crystal	system	theory	remark	[0 1 0] migration barrier [eV]
θ-alumina	diffusion of interstitial H, q=-1	RPA+ on r²SCAN's orbitals	this method missed its lab check	1.35